Compound & Symmetry & Case & Theory & Result \\
\hline
BaInF5 & P21/c & - & HSE06 hybrid DFT & theoretical Eg 7.2 eV \\
Rh6Ga5Al & #71 & - & r2SCAN meta-GGA & mean imaginary part of the interband dielectric function from 800 to 2500 nm 17 \\
MgAl2Te4 & #121 & - & r2SCAN+rVV10 & magnitude of e²qQ/h at the Al site 0.326 MHz; highest nuclear quadrupole resonance frequency of aluminum 0.098 MHz; principal component of the electric field gradient at the tellurium site -29.0 ×10²¹ V/m²; Te quadrupolar asymmetry parameter ηQ 0.66 \\
ordered MoS1.5Te0.5 & #12 & 2D form, layer count 1 & r2SCAN+D3(BJ) & cleavage energy Ecl 0.4 J/m2 \\